compound, symmetry, case, theory, remark, result
HfRb2S6Y2, C2/m, -, r2SCAN+rVV10, -, m_h* along b 0.56 m₀; hole effective mass along a 0.62 m₀; hole effective mass m_h* normal to the (001) plane 21 m₀
BiMnO5P, P21/c, -, r2SCAN+U, -, rms displacement of Bi along the a axis at 298 K 0.085 Å; b-axis RMS displacement of Bi at 298 K 0.079 Å; √⟨u_c²⟩ of Bi at 298 K 0.082 Å; rms displacement of Mn along the a axis at 298 K 0.083 Å; b-axis RMS displacement of Mn at 298 K 0.089 Å; √⟨u_c²⟩ of Mn at 298 K 0.091 Å
Ir2MoNi8, P-1, 193Ir Mössbauer spectrum, r²SCAN, -, isomer shift at Ir nuclei with respect to a metallic Ir absorber 1.09 mm/s
Cr2CsGaO8, C2/m, -, r²SCAN, -, Cr 3d orbital occupancy per atom 3.9; normalized first moment of the occupied Cr 3d projected density of states about the VBM -3.61 eV; O 2p orbital occupancy per atom 4.7; normalized first moment of the occupied O 2p projected density of states about the VBM -2.13 eV
Mo6Ta5V, Immm, -, r²SCAN, -, electronic density of states N(E_F) with SO coupling 0.60 per eV per atom
BaCF2O3Zn, P63/m, holes, HSE06+SOC, "The holes are so heavy that they may hop rather than move in bands, which the calculation assumes", (PF/τ)_max (300 K) 5.2 ×10¹⁰ W/(m K² s); (PF/τ)_max (600 K) 3.3 ×10¹⁰ W/(m K² s); (PF/τ)_max (900 K) 2.3 ×10¹⁰ W/(m K² s)
N24NaSr11Ti8V4, Cm, -, r²SCAN, -, heat of formation -1.5 eV atom⁻¹
AcPdTeO6, P-31c, -, r²SCAN, -, ΔE_hull 13 meV/atom; E_coh per atom 4.74 eV atom⁻¹; calculated density 7.00 g/cm³; ΔH_f (incl. SOC) -1.737 eV atom⁻¹
Ti3TeO8, P1, -, r²SCAN, -, single-crystal elastic constant C11 32.7 GPa; single-crystal elastic constant C12 7.9 GPa; single-crystal elastic constant C13 0.6 GPa; single-crystal elastic constant C22 20.7 GPa; single-crystal elastic constant C23 -1.8 GPa; single-crystal elastic constant C33 19.1 GPa
(013) DyIS surface, Pmmn, "I-terminated, with Dy, I, S, S and Dy beneath", r2SCAN+rVV10, 4f levels left out, mean in-plane tensile surface stress 0.2 N/m
beta-B2HfO5, -, -, r²SCAN, -, maximum phonon wavenumber 1317 cm-1; frequency of the highest longitudinal optical (LO) mode at the Γ point 1314 cm-1; average phonon frequency ⟨ω⟩ 601 cm-1; Debye temperature θ_D from the average phonon frequency 1153 K; maximum phonon gap width Δω_max 6 cm-1; zero-point energy 111.7 meV/atom
Ti5Ga11, P4mm, -, r²SCAN, -, L* 78; color coordinate a* 1; CIELAB b* -1; C* (CIELAB color) 1
AgSSe2SrY, Cmcm, -, r²SCAN, -, ΔE_hull 19 meV/atom; E_coh per atom 4.59 eV atom⁻¹; calculated density 5.33 g/cm³
Al4Sr, I4/mmm, -, r²SCAN, -, hyperbolic window width ΔE 0.28 eV; chroma in the L*a*b* color space 5; CIELAB lightness 82; CIELAB a* 1; b* -5; smallest eigenvalue of the plasma frequency tensor 2.46 eV
Co2NSbSr, Cmcm, -, r2SCAN+SOC, -, orbital moment per Co atom (M ∥ c) 0.085 μ_B
Sc6Fe2Pb, Immm, -, r²SCAN, -, maximum local magnetic moment 2.11 μ_B; μ_0M_s 0.09 T; magnitude of the spin polarization at the Fermi level 2 %; energetic preference for ferromagnetism over the lowest-lying alternative ordering 12 meV per magnetic atom
Br3Cl3NbRb, R3m, -, r2SCAN+rVV10 shifted to the HSE06 gap, -, computed offset of the absorption onset above the band gap 0.03 eV; lowest photon energy with direct absorption coefficient α_dir ≥ 10 μm⁻¹ 2.79 eV; optical absorption coefficient for vertical transitions at a wavelength of 589 nm 0.00 per μm; photovoltaic efficiency limit of a 0.5 μm film from direct optical transitions 13.4 %
BFe3Pa, Pm-3m, -, r²SCAN, -, electronic density of states N(E_F) with SO coupling 0.29 per eV per atom
MgNY3, Cmmm, -, r²SCAN, -, average Bader volume per Y atom 21.6 Å³; average Bader volume per Mg atom 36.1 Å³; average Bader volume per N atom 16.7 Å³
I5Rb2Tl3, C2/m, -, r2SCAN+rVV10, -, cell volume per atom 45 A^3/atom
(130) C10Ca3Y2 surface, Immm, -, r²SCAN, -, electron work function 2.8 eV
GaPtV, Cmmm, -, r²SCAN, -, unscreened free-carrier plasma energy ħω_p 4.68 eV; smallest eigenvalue of the unscreened plasma frequency tensor 3.18 eV; lowest-energy plasmon 17.72 eV; solar absorptance at zero transmittance 45 %; light transmittance τ_v of a 10 nm layer 22 %; width of the hyperbolic frequency range 0.00 eV
Ge2MgNa4Se6, C2, -, r²SCAN, -, Ge quadrupolar coupling constant C_Q (absolute value) 26.9 MHz; highest pure quadrupole resonance frequency of germanium 4.48 MHz
Al4CON2, I-42m, holes, HSE06+SOC, -, (PF/τ)_max (300 K) 13 ×10¹⁰ W/(m K² s); (PF/τ)_max (600 K) 34 ×10¹⁰ W/(m K² s); (PF/τ)_max (900 K) 54 ×10¹⁰ W/(m K² s)